C1 Sn1 Ta2 (R$\bar{3}$m) by optB86b-vdW -> DOS within ~0.2 eV of E$_{F}$ 0.581 states/eV per atom, Fermi velocity averaged over the Fermi surface 5.310 10⁵ m/s
Mo2IrAg2Pt3 (Pmm2), -3% uniaxial strain along [001] by HSE06 -> DOS within ~0.2 eV of E$_{F}$ 0.655 states/eV per atom, E(ε) − E(0) 11.22 meV atom⁻¹, σ (uniaxial, tension positive) -8.135 GPa